Simulation summary

Formula  Symmetry  System  Theory  Remark  Result
KAgO  I4/mmm  O vacancy  r2SCAN with HSE06 band edges  further charges may be stable  (0/1+) defect level above the top of the valence band 0.71 eV; (0/1+) defect level below the bottom of the conduction band 2.23 eV
hexagonal KSrCO₃F  P-6m2, no. 187  -3% equibiaxial strain in (0001), other strain components zero  DFT-PBEsol  without LO-TO splitting  maximum zone-center phonon frequency (no LO-TO splitting) 1453 1/cm
W2Mo2C3  Pmn21  (010) surface  DFT-r2SCAN  -  surface energy per unit area 3.10 J/m²
tetragonal Co₅GaAl₂B₂  P4/mbm, no. 127  neutral boron vacancy (VB), μ_B at the B-rich limit  DFT-r2SCAN  -  formation energy without structural relaxation 1.63 eV; ΔM_tot 0.1 μ_B
tetragonal Y₄IrPd₃  P4/mmm, no. 123  -  DFT-r2SCAN  -  optical reflectivity R at 450 nm 35 %; optical reflectivity R at 550 nm 47 %; optical reflectivity R at 633 nm 57 %; optical reflectivity R at 650 nm 59 %
tetragonal MgCdSe₂  P-4m2, no. 115  cadmium-on-magnesium antisite defect (CdMg)  DD-RSH-CAM  -  (0/2+) defect level above the top of the valence band 0.12 eV; (0/2+) defect level below the bottom of the conduction band 3.08 eV
orthorhombic Y₂AlTe  Cmcm, no. 63  -  r2SCAN+rVV10  -  shear modulus 40.5 GPa; Young's modulus 101 GPa; lateral contraction ratio ν 0.25; mass density 5.11 g/cm3; incompressibility K 66.9 GPa; elastic anisotropy (universal index) 0.74
cubic Rb₂LiPF₆  Fm-3m, no. 225  -  HSE06+BSE  -  binding energy of the first direct exciton 1.334 eV; E_opt (first bright exciton) 4.316 eV; n_BSE(589 nm) 1.746
Sn2TeMoS8  P3m1  -  r2SCAN+rVV10  -  lowest zone-centre optic mode frequency (negative when imaginary) -82.54 1/cm
cubic Li₄LaCu₃F₁₂  Im-3, no. 204  -  r2SCAN+U  -  μ_Cu 0.55 μ_B; μ_F 0.03 μ_B
La9Mg3Co2  P-3m1  -  DFT-r2SCAN  -  Drude plasma frequency 2.73 eV; v_F,rms 2.54 ×10⁵ m/s; figure of merit ρ_0λ 18.5 ×10⁻¹⁶ Ω m²; minimum unscreened plasma frequency 2.69 eV; highest plasma frequency ω_p in any direction 2.83 eV; ρ_0λ along the best axis 16.8 ×10⁻¹⁶ Ω m²
triclinic Sr₅Ca₃Mn₃Ti₅O₂₄  P1, no. 1  -  r2SCAN+U  -  DOS effective mass m_d* of the conduction band 0.95 m0; conduction band effective density of states N_c at room temperature 2.3e+19 per cm³; spacing of the two lowest conduction bands in the spin channel of the CBM 0.40 eV; separation between the spin-up and spin-down conduction band minima 0.01 eV; valence-band hole effective mass 2.5 m0; hole density-of-states effective mass 3.8 m0